DFT results

Compound & Symmetry & Theory & Photodiode cut-off frequency [GHz] & Product of 3 dB bandwidth and QE [GHz] & Saturation current density J$_{sat}$ [A/cm²] & QE at 355 nm [%] \\
\hline
BiSeCl & Pnma & a photodiode's simulation (drift-diffusion, with HSE06's gap and AMSET on r2SCAN's bands) & 1.27 & 1.27 & 219.2 & 100 \\